Sr$_{2}$CeNpP$_{4}$ (P2/m) by r²SCAN+rVV10 → sizes of spin moments (with spin-orbit coupling, Np) 2.83 μB